Computed values

1. RhPd2In4 in I4/mmm, neutral In vacancy, 28-atom cell: r²SCAN mean outward displacement of first-shell atoms from the defect site 0.070 Å, max. displacement of host atoms 0.165 Å
2. Sn5S2Se3 in I4/mmm, #139: r²SCAN mean atomic volume 26 Å³ per atom
3. TeO2(110)/YF3(101) heterostructure: r2SCAN+rVV10 with HSE06 band edges ΔEv (film relative to the substrate) 3.84 eV, ΔEc (film relative to the substrate) -2.35 eV
4. MnFe in Pmmn, #59: r²SCAN unscreened plasma energy of the conduction electrons 3.70 eV, lowest principal unscreened plasma frequency 1.74 eV, lowest plasmon energy ħω_pl 15.17 eV, plasmonic FOM (−Re ε/Im ε) at 633 nm 0.03, absorptance averaged over the solar spectrum in the opaque limit 42 %, visible light transmission (VLT) through a 10 nm film 18 %
5. hexagonal La2O3 in P-3m1, #164, substitutional Si impurity at the La site neighboring an O-site vacancy: r²SCAN pair binding energy for (Si_La-V_O)[3+] from Si_La[+] + V_O[2+] (positive means attraction) 0.33 eV, pair binding energy for (Si_La-V_O)[2+] from Si_La[+] + V_O[+] (positive means attraction) 0.29 eV, pair binding energy for (Si_La-V_O)[+] from Si_La[+] + V_O[0] (positive means attraction) 0.51 eV, pair binding energy for (Si_La-V_O)[−] from Si_La[−] + V_O[0] (positive means attraction) 0.54 eV
6. non-crystalline SiN1.333, H at an interstitial site, site-averaged, EF − E_VBM = 0, H2 molecules as the reservoir: HSE06 (remark: this method failed its lab check in oxides; a learned potential made the glass) formation energy for q = +1 -1.98 eV, formation energy for q = -1 2.72 eV
7. Li2PtAl2 in R-3m, #166: r²SCAN modulus of the aluminum nuclear quadrupole coupling e²Qq/h 8.41 MHz, highest-frequency Al NQR line 2.52 MHz
8. Ca3Sn2S7 in Pbam: r2SCAN shifted to the HSE06 gap theoretical offset of the absorption onset above the band gap 0.42 eV, photon energy hν at the 10 per micron onset of direct absorption 2.92 eV, direct absorption coefficient at 589 nm 3.0 per μm, theoretical maximum power conversion efficiency of a 0.5 μm thick solar cell from direct absorption 19.5 %
9. a-HfO2 with a crystalline Nb3WC4 metal gate, with 4.5 interfacial O atoms per nm²: r2SCAN with HSE06 band edges (remark: a learned potential made the glass; doubtful) Schottky barrier height for holes 3.891 eV
10. CaBe2Ge2-type GdIr2Si2: r²SCAN G 73.9 GPa, Young's modulus E 196 GPa, Poisson's ratio ν 0.33, density 11.9 g/cm3, inverse volume compressibility 191 GPa, universal elastic anisotropy (AU) 0.01
11. Co5Zn in C2/m, #12: r²SCAN density of electronic states at εF 0.60 per eV per atom
12. Ti4C3N in R-3m, #166: r²SCAN vibrational free energy at 50 K 82 meV per atom, vibrational free energy at 100 K 81 meV per atom, vibrational free energy at 200 K 77 meV per atom, vibrational free energy at 298 K 67 meV per atom, vibrational free energy at 600 K 2 meV per atom, vibrational free energy at 1000 K -137 meV per atom
13. Y3CoGa3Si2 in P-62m, #189: r²SCAN G 69.3 GPa, Young's modulus E 166 GPa, Poisson's ratio ν 0.20, density 5.86 g/cm3, inverse volume compressibility 91.2 GPa, universal elastic anisotropy (AU) 0.38
14. Cr2MnNi9 in P4/mmm, #123: r²SCAN mean atomic volume 11 Å³ per atom
15. chalcopyrite CuGaS2 in I-42d, #122: HSE06 theoretical Eg^dir 2.15 eV, theoretical energy gap including spin-orbit interaction 2.14 eV; vs measured: band gap = 2.43 eV (chalcopyrite, direct), band gap = 2.43 eV (chalcopyrite, 300 K)
16. InGaSbSe in P-3m1, #164, orbitals: Ga In Sb Se: r2SCAN+rVV10 theoretical difference between the minimum direct gap and the fundamental band gap of the freestanding monolayer 0.00 eV, depth of the highest occupied state below the vacuum level in an isolated layer 4.97 eV, work function difference ΔΦ between the two faces of a free-standing layer 0.00 eV, theoretical band gap shift of the free-standing single layer relative to the bulk 0.19 eV, areal magnetization of an isolated monolayer 0 μB per nm²
17. Mn3CuAl4 in Pmmm, +2.4% biaxial strain in the (001) plane, other dimensions held: PBEsol theoretical band gap Eg 0.0 eV
18. ZrSnF6 in P2/c: r2SCAN+rVV10 monolayer EA 1.92 eV, geometric thickness of one layer (without vdW radii) 4.50 Å, center-to-center distance between adjacent layers in the bulk 5.13 Å, closest atomic contact between neighboring layers 2.82 Å
19. Co3Ga2Ge in Cmmm, #65, antiferromagnetic order between adjacent (100) planes: PBEsol mean atomic volume 12 Å³ per atom
20. NaNbO3 in Pna21, at 300 K: r²SCAN phonon frequency below which 50% of the heat is carried for a grain size of 100 nm 97 cm^-1, phonon frequency below which 90% of the heat is carried for a grain size of 100 nm 359 cm^-1
21. AuTi4N2S in P-6m2, #187: r²SCAN Ti–N nearest-neighbor distance 2.08 Å, Ti–S nearest-neighbor distance 2.47 Å, Au–Ti nearest-neighbor distance 2.83 Å
22. In3Te2 in R-3m, #166: RPBE (remark: on (0001)) PZC (RPBE) 0.22 V, Cdl (RPBE) 13.2 μF/cm²
23. Eu2(CN2)Cl2 in C2/m, #12: r²SCAN vibrational free energy at 50 K 64 meV per atom, vibrational free energy at 100 K 61 meV per atom, vibrational free energy at 200 K 43 meV per atom, vibrational free energy at 298 K 17 meV per atom, vibrational free energy at 600 K -101 meV per atom, vibrational free energy at 1000 K -311 meV per atom
24. In2AlMoO6 in R3, at 300 K: r2SCAN+U ω at 50% κph accumulation 68 cm^-1, ω at 90% κph accumulation 122 cm^-1
25. ZrP in Fm-3m: r²SCAN Zr 4d partial density of states at the Fermi level per eV per Zr atom 0.73, P 3p partial density of states at the Fermi level per eV per P atom 0.12
26. Ca2Ge in Pnma, #62, substitutional Ga impurity at the Ge site, at the allowed chemical potentials that minimize its formation energy: r2SCAN with HSE06 band edges formation energy in the 0 charge state with the Fermi level at the valence band maximum 0.36 eV, formation energy in the -1 charge state with the Fermi level at the valence band maximum 0.59 eV
27. Ti3Si in Pm-3m, #221: r²SCAN imaginary part of the dielectric constant due to interband transitions at 3 eV 13, imaginary part of the dielectric constant due to interband transitions at 5 eV 12
28. Ta3WCo2 in Fmm2, #42, biaxial ε∥ = -1.5%, (001) plane: MACE-MPA-0 (machine-learned potential) lowest Γ-point phonon frequency excluding acoustic modes (imaginary reported as negative) 92.58 cm^-1
29. Ca4YSe5 in I4/mmm, #139: r2SCAN+rVV10 Ca 3d partial density of states at the Fermi level per eV per Ca atom 0.13, Y 4d partial density of states at the Fermi level per eV per Y atom 0.89, Se 4p partial density of states at the Fermi level per eV per Se atom 0.026
30. Na3Sc2SbS6 in C2/m, #12: r²SCAN Sc-site Vzz 0.47 ×10²¹ V/m², asymmetry parameter of the electric field gradient at Sc 0.05, modulus of the scandium nuclear quadrupole coupling e²Qq/h 2.48 MHz, highest-frequency Sc NQR line 0.531 MHz, Sb-site Vzz -2.46 ×10²¹ V/m², asymmetry parameter of the electric field gradient at Sb 0.10
31. BiMgO2F in P4mm, at 300 K: r2SCAN+rVV10 size of cubic forces relative to harmonic forces in per cent for classical thermal motion 15, four-phonon share of heat-carrying phonon scattering in per cent 14, Wigner coherence term as a percentage of total κL 3
32. K2SCl6 in Fm-3m: MS0 ΔHf -1.0 eV/atom